Computed values

We ran DFT-r2SCAN on orthorhombic Mg$_{2}$Zn$_{5}$Ga$_{4}$ (Immm, No. 71) and found that its DOS(E$_{F}$) is 0.27 per eV per atom.
We ran DFT-HSE06 on monoclinic BaVO$_{3}$ (P2$_{1}$/m, No. 11) and found that its calculated E$_{gap}$ is 2.38 eV.